compound & symmetry & functional & result & measured \\
\hline
beta-tricadmium tellurate & - & DFT (r2SCAN) & density 6.88 g/cm³; energy above competing phases -60 meV/atom; cohesive energy 3.57 eV/atom & - \\
cadmium metaphosphate (CdP2O6) & P-31m & DFT (PBEsol) & density 5.109 g/cm³; mean distance to the nearest neighbour 1.774 Å; lattice constant a 4.543 Å; lattice constant c 4.915 Å; mean distance from the P site to its 6 nearest neighbours 1.709 Å & CdP2O6 (orthorhombic, P212121): density 3.88 g/cm³ (X-ray diffraction) \\